Computed values

crystal & symmetry & theory & result \\
\hline
W2SSe3 & P-6m2 & PBE+D3(BJ) & unit cell volume 230.7 Å³; number of formula units Z 2; volume per atom 19.23 Å³ \\
rock-salt RbBr & Fm-3m & vdW-DF2 & unit cell volume (8 atoms) 343.8 Å³ \\
Sn2Si & Imma & vdW-DF & unit cell volume (12 atoms) 391.0 Å³; volume per atom 32.58 Å³ \\
Ba2Mg2TeSe3 & Pm & r2SCAN meta-GGA & unit cell volume 234.0 Å³; number of formula units Z 1 \\
Ni26IrPt4AuGe30BAs & Pm & r2SCAN meta-GGA & unit cell volume 883.8 Å³; number of formula units Z 1; volume per atom 13.81 Å³ \\
rock salt ZrC & - & DFT (PBE) & unit cell volume (Z = 4) 104.7 Å³ \\
Ba8SrAu4RuO16 & Cm & r2SCAN meta-GGA & unit cell volume 1047 Å³; number of atoms in the cell 60; volume per atom 17.45 Å³ \\
PdAlSi & F-43m & r2SCAN meta-GGA & unit cell volume (12 atoms) 193.8 Å³; volume per atom 16.15 Å³ \\